DFT results

Within DFT-HSE06, Pb2BiNbO6 [R3, rhombohedral] is found to have a magnetic moment of 0.00 μB/formula unit. zeta-Mn2N [Pbcn, orthorhombic] was studied in DFT-r2SCAN, where its net moment equals 0.00 μB/formula unit. Within DFT-r2SCAN, Sr2CuGa3 [P6/mmm, hexagonal] is found to have a total spin moment of 0.00 μB/formula unit. Within DFT-r2SCAN, Pd2Fe3Co2 [Imm2, orthorhombic] (remark: doubtful: it relaxed to a cell whose proportions differ from the given one's by over 8%; another spin order may be lower) is found to have a total magnetic moment of 13.50 μB per formula unit. HfCrNi2B2 [P-62m, hexagonal] was studied in DFT-PBE (remark: another spin order may be lower), where its net magnetic moment equals 1.16 μB per formula unit. K10O3I4 [I4/mmm] was studied in DFT-r2SCAN, where its magnetic moment equals 0.00 μB per formula unit. Within DFT-PBEsol, CrPt6Al [P4/mmm] is found to have a magnetic moment per formula unit of 2.48 μB. Mg10Pd9Au2 [I4mm, tetragonal] was studied in DFT-r2SCAN, where its net magnetic moment equals 0.00 μB/formula unit.